Calculations on the (150) face of LaMnSi2 (Cmcm, No. 63) (top layer Mn, then Si) with r2SCAN yield a scalar surface stress ½ Tr f (positive if tensile) of 0.9 N/m.

With r2SCAN+rVV10, we obtain for the (-111) face of CuP10 (P-1, No. 2) (top layer P, then 2 Cu) a scalar surface stress ½ Tr f (positive if tensile) of 0.1 N/m.

Calculations on the (110) face of Au2Zr (I4/mmm, No. 139) (top layer Au2Zr, then Au2Zr) with r2SCAN yield a scalar surface stress ½ Tr f (positive if tensile) of 3.3 N/m.

With r2SCAN, we obtain for the (102) face of AlCu2GaSe4 (I-42m, No. 121) (top layer AlCu2GaSe4, then AlCu2GaSe4) a scalar surface stress ½ Tr f (positive if tensile) of 0.6 N/m.

With r2SCAN, we obtain for the (100) face of Heusler LuNi2Sn (top layer a half-occupied layer of Ni, then LuSn) a scalar surface stress ½ Tr f (positive if tensile) of 0.7 N/m.

With r2SCAN, we obtain for the (100) face of fluorite-type AuIn2 (top layer a half-occupied layer of Au, then 2 In) a scalar surface stress ½ Tr f (positive if tensile) of -0.3 N/m.

With r2SCAN, we obtain for the (10-11) face of Chevrel phase Mo6Se8Yb (top layer a half-occupied layer of Yb, then Se) a scalar surface stress ½ Tr f (positive if tensile) of -1.1 N/m.

With r2SCAN, we obtain for the (110) surface of Y4ScRh5 (P4/mmm) (ending in Y4ScRh5 over Y4ScRh5) a scalar surface stress ½ Tr f (positive if tensile) of 2.8 N/m.

With r2SCAN, we obtain for the (010) face of CS2Sc3 (Immm, No. 71) (top layer CS2Sc3, then CS2Sc3) a scalar surface stress ½ Tr f (positive if tensile) of 2.2 N/m.

Calculations on the (10-10) face of hexagonal Pt2Si (top layer Pt, then Si) with r2SCAN yield a scalar surface stress ½ Tr f (positive if tensile) of 2.4 N/m.

With r2SCAN, we obtain for the (310) surface of Nb5Sb4 (I4/m) (ending in Sb (out of NbSb) over Nb, Sb, Nb (out of NbSb) and Nb) a scalar surface stress ½ Tr f (positive if tensile) of 0.3 N/m.

Calculations on the (100) face of columbite-type NiO6V2 (top layer O, then V) with r2SCAN+U yield a scalar surface stress ½ Tr f (positive if tensile) of -2.7 N/m.

Calculations on the (01-12) face of Ba4O3 (R-3m, No. 166) (top layer a half-occupied layer of O, then Ba) with r2SCAN+rVV10 yield a scalar surface stress ½ Tr f (positive if tensile) of 0.0 N/m.

With r2SCAN, we obtain for the (110) face of GaNiTa (F-43m, No. 216) (top layer a half-occupied layer of GaNiTa, then GaNiTa) a scalar surface stress ½ Tr f (positive if tensile) of 1.0 N/m.

Calculations on the (10-11) face of C2Ti2Zr (R-3m, No. 166) (top layer a half-occupied layer of Zr, then Ti) with r2SCAN yield a scalar surface stress ½ Tr f (positive if tensile) of 0.9 N/m.

With r2SCAN, we obtain for the (100) surface of Cu3AsS4 (P-43m) (ending in half a plane of Cu over 2 S) a scalar surface stress ½ Tr f (positive if tensile) of 0.0 N/m.